- sodium gold selenide Na₅AuSe₁₂ (P2₁): r2SCAN high-frequency dielectric constant ε∞ 7.10
- Ca₂P₂O₇ (C2/m): HSE06 high-frequency dielectric constant ε∞ 2.55, lowest Γ-point optical vibrational wavenumber 97 cm-1, highest Γ-point phonon frequency including LO–TO splitting 1232 cm-1
- rubidium copper bromide RbCu₂Br₃ (Cmcm): r2SCAN high-frequency dielectric constant ε∞ 3.59
- lithium lutetium oxide LiLuO₂ (I4₁/amd): HSE06 high-frequency dielectric constant ε∞ 3.44, lowest Γ-point optical vibrational wavenumber 104 cm-1, highest Γ-point phonon frequency including LO–TO splitting 696 cm-1
- Ta2O5 (Cmmm): r2SCAN high-frequency dielectric constant ε∞ 4.88 [lab value: Ta2O5 (phase not stated): electronic permittivity 4.84 (from refractive index squared)]
- sodium nickel phosphide Na₂NiP₂ (Cmcm): r2SCAN high-frequency dielectric constant ε∞ 13.96, min. optical phonon freq. 70 cm-1, highest Γ-point phonon frequency including LO–TO splitting 497 cm-1, maximum refractive index n over all polarization directions 5.01, mean Born effective charge Z* of nickel 0.01 e
- CaGeO₃ perovskite (Pnma): r2SCAN high-frequency dielectric constant ε∞ 4.08, lowest Γ-point optical vibrational wavenumber 150 cm-1, highest Γ-point phonon frequency including LO–TO splitting 794 cm-1, lowest polar transverse optical phonon frequency ωTO 164 cm-1, static birefringence Δn(0) 0.22
- LaOBr (P4/nmm): r2SCAN high-frequency dielectric constant ε∞ 4.37